r²SCAN run on B2 Fe2 Ga1 [Pmmn, #59] finished: energy cost of the most favourable interchange of two atoms of different species = 1.19 eV
r2SCAN+U run on angelellite (Fe4O3(AsO4)2) finished: energy cost of the most favourable interchange of two atoms of different species = 2.14 eV
r²SCAN run on As1 Ni1 Sc1 [F-43m, #216], elements: metals (remark: another defect is cheaper) finished: energy cost of the most favourable interchange of two atoms of different species = 7.21 eV
r2SCAN+rVV10 run on Au1 Po1 Rb1 [Cmcm, #63] (remark: another defect is cheaper) finished: energy cost of the most favourable interchange of two atoms of different species = 1.31 eV